DFT results

ZrCr6Ge6(10-11) surface (space group P6/mmm, hexagonal), 3.8 Å film; DFT (r2SCAN); workfunction: 4.7 eV
κ-Zr9Mo4B(10-11) surface, outermost layer Zr, subsurface 2 Mo; DFT (r2SCAN); workfunction: 3.7 eV